When tetragonal BiLa4Te3 [I4/mmm] is calculated with r2SCAN+rVV10, the ρ is 6.92 g/cm³, the formation energy with respect to competing phases is 0 meV/atom, the E_coh is 5.09 eV atom⁻¹ and the N(E_F) is 0.57 per eV per atom. We ran r2SCAN+U on triclinic VMgO3 [P-1] and found that its ρ is 4.09 g/cm³.